DFT results

* CuBaSi [P213, No. 198]: r2SCAN meta-GGA volume of the unit cell (Z = 4) 289.7 Å³